Calculated properties

## Nb₄SiSe₈ (R3m)
HSE06 results
sizes of the largest moments within atomic spheres (Nb): 0.47 μB